Nb3V2CN4 [P3m1] / HLE17 / theoretical band-gap energy: 0.00 eV
LiRhGeO4 [Imma, orthorhombic] / DFT (r2SCAN) / theoretical band-gap energy: 2.11 eV
SnPt2S3Se3 [P3m1, trigonal], -2.4% biaxial strain in the (0001) plane, other dimensions held / evGW0@r²SCAN / theoretical band-gap energy: 1.33 eV
La8GeBi3Te4 [R-3m, rhombohedral] / r²SCAN+rVV10 / theoretical band-gap energy: 0.00 eV
YSbSe3 [P21/m, monoclinic] / DD-RSH-CAM with spin-orbit coupling / theoretical band-gap energy: 1.40 eV
La2PmCuS5 [Cmc21, orthorhombic] / DFT (r2SCAN) (remark: 4f levels left out) / theoretical band-gap energy: 0.00 eV
Ag2ZrF7 [C2/c, monoclinic] / DFT (r2SCAN) / theoretical band-gap energy: 0.34 eV
InAlPSb [R3m, rhombohedral] / HISS / theoretical band-gap energy: 0.71 eV
Pm2Sm3PuN6 [C2/m, monoclinic] / hybrid DFT (HSE06) (remark: 4f levels left out) / theoretical band-gap energy: 0.00 eV
Ni2AuIn2 [P3m1], at 16 GPa / hybrid DFT (HSE06) / theoretical band-gap energy: 0.00 eV
Tl4Sc3NpTe8 [R-3m, rhombohedral] / hybrid DFT (HSE06) / theoretical band-gap energy: 0.66 eV
YCuAu4Ga2 [R-3m, rhombohedral] / DFT (r2SCAN) / theoretical band-gap energy: 0.00 eV